Task: estimate the r2SCAN meta-GGA result for ZnTe (space group F-43m).
Answer: static dielectric constant 10.5
Experimentally, it has a static permittivity of 10.4 (zincblende).

Task: estimate the r2SCAN meta-GGA result for Cu₂Al₂TeSe₃ (space group C2, #5) (T = 600 K).
Answer: frequency below which heat is carried in 100 nm grains (50%) 40 cm-1 and frequency below which heat is carried in 100 nm grains (90%) 94 cm-1

Task: estimate the r2SCAN meta-GGA result for the CuAl₂–4H-SiC(0001̄) interface.
Answer: interface energy 1.45 J/m²

Task: estimate the r2SCAN+rVV10 result for C₈H₈I₂ (space group P2₁/c, #14).
Answer: field gradient Vzz (I) 99.2 ×10²¹ V/m², field gradient's asymmetry (I) 0.09, quadrupole coupling size (I) 1650 MHz and highest NQR line (I) 494 MHz